La2OS2 [No. 14], for T = 300 K by r2SCAN meta-GGA => cubic force at classical thermal amplitudes (% of harmonic) 15, four-phonon percentage of the total scattering rate of heat-carrying phonons 3, percentage of lattice thermal conductivity from wave-like tunnelling 7
BaSrCuS3 [No. 63] by r2SCAN+rVV10 => mean atoms-in-molecules (AIM) basin volume for Ba 26.6 Å³, mean atoms-in-molecules (AIM) basin volume for Sr 18.1 Å³, mean atoms-in-molecules (AIM) basin volume for Cu 13.6 Å³, mean atoms-in-molecules (AIM) basin volume for S 30.8 Å³
SrMg2As2 [No. 164], C_As center by HSE06 hybrid DFT (remark: further charges may be stable) => acceptor ionization energy (-/0) 0.45 eV, (-/0) acceptor level below the conduction band 1.50 eV
Tl3OCl [No. 194], (10-10) slab by r2SCAN+rVV10 => surface ionization potential (IP) 5.08 eV
corundum-type Ti2O3 [No. 167] by vdW-DF2 => shear modulus (isotropic average) 83.5 GPa, effective isotropic Young modulus Y 220 GPa, orientation-averaged Poisson's ratio 0.315, stiffness matrix element C11 314 GPa, stiffness matrix element C12 140 GPa, stiffness matrix element C13 149 GPa; vs experiment: shear modulus 93.92 GPa (α-Al2O3 type, 300 K, Hill average of single-crystal constants, ultrasonic pulse), Poisson's ratio 0.302 (α-Al2O3 type, 296 K, Hill average of single-crystal constants, ultrasonic pulse)
NH4(H2O2)F [No. 62] by r2SCAN+rVV10 => calculated band gap 4.55 eV
NaScSnO4 [No. 26] by DFT-LDA => net magnetic moment μ 0.00 μ_B/atom
PmAlO3 [No. 194] by HSE06 hybrid DFT (remark: 4f levels left out) => calculated band gap 4.99 eV